First-principles data

Q: What does r²SCAN and r²SCAN+rVV10 give for GaAl2Sb3 [Cc] (remark: signs depend on the cell's orientation)?
A: The r33 is -3.14 pm/V, the r21 is -2.15 pm/V, the r62 is -2.15 pm/V, the r11 is 2.14 pm/V, the r51 is 1.52 pm/V and the r42 is 1.51 pm/V.

Task: estimate the DFT-r2SCAN result for SrO3 [Aea2] (remark: signs depend on the cell's orientation).
Answer: r33 2.83 pm/V, r51 -2.65 pm/V, r42 -1.58 pm/V, r23 -1.26 pm/V and r13 -0.85 pm/V

Q: What does r²SCAN and r²SCAN+rVV10 give for WOF4 [I4] (remark: signs depend on the cell's orientation)?
A: The r33 is 9.41 pm/V, the r13 is 1.64 pm/V, the r51 is 0.55 pm/V and the r41 is 0.03 pm/V.

Q: What does DFT-r2SCAN give for CaH4C4O6 [C2221] (remark: signs depend on the cell's orientation)?
A: The r41 is 1.02 pm/V, the r63 is 0.14 pm/V and the r52 is 0.02 pm/V.

Q: What does DFT-r2SCAN give for CaGeSeO6 [P312] (remark: signs depend on the cell's orientation)?
A: The r22 is 0.34 pm/V and the r41 is -0.05 pm/V.

Task: estimate the DFT-r2SCAN result for Pb3TiO5 [P21] (remark: signs depend on the cell's orientation).
Answer: r43 -2.84 pm/V, r32 -2.75 pm/V, r22 1.90 pm/V, r41 -1.20 pm/V, r63 -0.27 pm/V and r12 -0.16 pm/V

Task: estimate the DFT-r2SCAN result for AlN (remark: signs depend on the cell's orientation).
Answer: r33 2.39 pm/V, r13 -0.77 pm/V and r51 -0.53 pm/V

Task: estimate the r²SCAN and r²SCAN+rVV10 result for CuCd2GaTe4 [I-42m] (remark: signs depend on the cell's orientation).
Answer: r41 -5.98 pm/V and r63 -5.43 pm/V

Q: What does DFT-r2SCAN give for CsBe2(BO3)F2 [R32] (remark: signs depend on the cell's orientation)?
A: The r11 is -0.42 pm/V and the r41 is 0.06 pm/V.

Task: estimate the r²SCAN and r²SCAN+rVV10 result for Sr4BiAsO [I4mm] (remark: signs depend on the cell's orientation).
Answer: r13 1.88 pm/V, r51 1.33 pm/V and r33 -1.31 pm/V

Q: What does r²SCAN and r²SCAN+rVV10 give for BiS2 [P21] (remark: signs depend on the cell's orientation)?
A: The r63 is -0.01 pm/V and the r41 is -0.01 pm/V.

Q: What does r²SCAN and r²SCAN+rVV10 give for W2MoTe6 [P3m1] (remark: signs depend on the cell's orientation)?
A: The r33 is -0.36 pm/V, the r22 is -0.07 pm/V, the r51 is 0.04 pm/V and the r13 is 0.02 pm/V.